First-principles data

Au4Mg2YBa (R-3m, #166) by DFT-r2SCAN => EFG Vzz (Mg) 2.40 ×10²¹ V/m², electric field gradient asymmetry η at the magnesium nucleus 0.00, Mg NQCC (absolute value) 11.6 MHz, highest NQR transition frequency for Mg 3.47 MHz
Ga2Ru3W (P4/mmm, #123) by DFT-r2SCAN (remark: metallic, and in good metals electrons carry most of the heat) => B/G 2.64, speed of longitudinal sound waves 5.48 km/s, vt 2.75 km/s, average elastic wave velocity vm 3.08 km/s, Debye temp. 381 K, κph,min 1.1 W/mK